Simulation summary

cubic SiO<sub>2</sub> (space group Ia-3d), -0.75% (111) biaxial strain | BKS (force field) | energy relative to the unstrained cell: 0.675 meV/atom | mean in-plane stress, positive in tension: -0.767 GPa
tetragonal In<sub>2</sub>ScYN<sub>4</sub> (space group I-4m2), +4.5% (001) biaxial strain | SevenNet-l3i5 (machine-learned potential) | energy relative to the unstrained cell: 37.45 meV/atom | mean in-plane stress, positive in tension: 9.353 GPa
orthorhombic LaSbS<sub>2</sub>F<sub>2</sub> (space group Pmn2<sub>1</sub>), +0.75% (001) biaxial strain | r2SCAN | energy relative to the unstrained cell: 0.747 meV/atom | mean in-plane stress, positive in tension: 0.791 GPa
rock-salt SnTe, +2% (111) biaxial strain | LDA | energy relative to the unstrained cell: 5.664 meV/atom | mean in-plane stress, positive in tension: 1.460 GPa
monoclinic Ni<sub>3</sub>PtFe<sub>3</sub>Mn (space group Cm), under +3.6% shear between [010] and [001] | r2SCAN (remark: not the ground state; doubtful) | energy relative to the unstrained cell: 3.727 meV/atom | shear stress: 2.694 GPa
tetragonal Cu<sub>2</sub>IrCoHf<sub>2</sub>Sc<sub>2</sub> (space group P-4m2), +1.5% (100) biaxial strain | PET-OMat-S (machine-learned potential) | energy relative to the unstrained cell: 4.650 meV/atom | mean in-plane stress, positive in tension: 2.903 GPa
tetragonal LiBSe<sub>2</sub> (space group I-42d), -0.5% strain applied along the [001] axis | MACE-MPA-0 (machine-learned potential) | energy relative to the unstrained cell: 0.057 meV/atom | uniaxial stress, positive in tension: -0.197 GPa
CuBC4N4 (space group P-43m), -0.8% biaxial strain in the (001) plane | r2SCAN+D4 | energy relative to the unstrained cell: 0.137 meV/atom | mean in-plane stress, positive in tension: -0.176 GPa
orthorhombic Sr<sub>3</sub>BaSbBr<sub>5</sub> (space group Imm2), -2.4% (010) biaxial strain | BEEF-vdW | energy relative to the unstrained cell: 6.858 meV/atom | mean in-plane stress, positive in tension: -1.175 GPa
rhombohedral HfSrO<sub>3</sub> (space group R-3), -1% (0001) biaxial strain | PET-OMAD-S (machine-learned potential) | energy relative to the unstrained cell: 2.535 meV/atom | mean in-plane stress, positive in tension: -2.865 GPa
tetragonal GaMg<sub>2</sub>AgO<sub>4</sub> (space group I-42m), under +1.12% shear between [001] and [100] | LDA | energy relative to the unstrained cell: 0.267 meV/atom | shear stress: 0.582 GPa
Cu2CdSnTe4 (space group I-42m), -0.8% uniaxial strain along [001] | PBEsol | energy relative to the unstrained cell: 0.206 meV/atom | uniaxial stress, positive in tension: -0.277 GPa